Simulation summary

r2SCAN gives Nb4CrSi3 [I4/mcm] a Δa/a0 in percent at a ΔV/V0 of 1% of 0.32 and a percent c-axis strain at 1% volumetric strain of 0.35. vdW-DF-cx gives PdFe [Pm3̄m, no. 221] (remark: not the ground state) a mean atomic volume of 13.6 Å³ per atom. HSE06 predicts that BiCaKCl₆ [P3̄1c, no. 163] has a theoretical band gap of 5.21 eV. r2SCAN predicts that PtNi₂Cr [P4/mmm, no. 123] has an optical absorption per unit volume of a small spherical particle in water between 400 and 700 nm of 9.7 μm²/μm³ and an optical absorption per unit volume of a small spherical particle in water between 700 and 1350 nm of 3.9 μm²/μm³. r2SCAN gives Sn₂Ti₄Hf₃ [C2/m, no. 12] an elastic stiffness constant C46 of 11.3 GPa. r2SCAN+U gives TiMn₃O₆ [P1, no. 1] an elastic stiffness constant C11 of 255 GPa, an elastic stiffness constant C12 of 105 GPa, an elastic stiffness constant C13 of 108 GPa, an elastic stiffness constant C22 of 234 GPa, an elastic stiffness constant C23 of 83.7 GPa and an elastic stiffness constant C33 of 224 GPa. r2SCAN gives Fe₃MnTa₂ [R3̄m, no. 166] a real permittivity ε′ at 633 nm of 1.7 and an ε2 at 633 nm of 35. DD-r2SCANH gives elpasolite ScNaCs₂Cl₆ (ε_biax = +1% in the (001) plane) a theoretical band gap of 7.71 eV. r2SCAN+rVV10 predicts that CdAg₂SiTe₃S [Cm, no. 8] has a hydrostatic pressure coefficient of the energy gap of 78.0 meV/GPa, a theoretical band-gap deformation potential dE_g/d ln V of -3.67 eV and an inverse volume compressibility of 47.0 GPa. r2SCAN+rVV10 gives In₂TeS₄ [I4/m, no. 87] a maximum phonon frequency of 359 cm⁻¹, a first moment of the normalized phonon density of states of 182 cm⁻¹, a Debye characteristic temperature from the first moment of the phonon spectrum of 349 K, a width of the largest phonon bandgap of 25 cm⁻¹, a zero-point energy of 33.9 meV/atom and a constant-volume specific heat (Cv, 298 K) of 0.332 J g⁻¹ K⁻¹. r2SCAN+rVV10 predicts that Na₄FrI₅ [C2/m, no. 12] has an electric field gradient Vzz at Fr of -18.2 ×10²¹ V/m² and a ηQ(Fr) of 0.65. r2SCAN+rVV10 gives tetragonal ZnGeAs₂ (110) covered by tetragonal AlInP₂ (112) [zincblende (110)], fit 2 (remark: not checked against measurements) a valence band offset (AlInP₂ relative to ZnGeAs₂) of -0.67 eV and a conduction band offset (AlInP₂ relative to ZnGeAs₂) of 0.54 eV. DD-RSH-CAM gives the Mo vacancy in MoMgTeO₆ [P2₁2₁2, no. 18] a charge-state transition level (+2/0) referenced to the VBM of 1.99 eV, a charge-state transition level (+2/0) under the CBM of 3.25 eV, a charge-state transition level (0/−2) referenced to the VBM of 2.20 eV, a charge-state transition level (0/−2) under the CBM of 3.04 eV, a charge-state transition level (−2/−6) referenced to the VBM of 3.58 eV and a charge-state transition level (−2/−6) under the CBM of 1.66 eV. r2SCAN+SOC gives ZnLaMg₂P₃ [P6₃/mmc, no. 194] a harmonic average of the effective mass of holes over crystal directions of 0.310 mₑ. HSE06 predicts that BiMgSr₂Sb [Cmc2₁, no. 36] has an electronic part of the relative permittivity (εel) of 9.01, an index of refraction (n) of 3.00, a birefringence of 0.054, a reflectance in the transparent region below the gap of 0.250 and an electronic polarizability volume of 30.1 Å³ per formula unit. PBEsol predicts that Fe₅Ge [P3̄m1, no. 164] has a total magnetic moment per atom of 1.66 Bohr magnetons per atom.